MgSc2C2 (space group P-6m2) was studied in PET-OMat-S (machine-learned potential), where its unit cell volume equals 78.79 Å³ and its number of formula units Z equals 1.
Within PET-OMat-S (machine-learned potential), Mn2CoPd (space group P4/mmm) is found to have a volume of the unit cell (Z = 1) of 53.89 Å³ and a volume per atom of 13.47 Å³.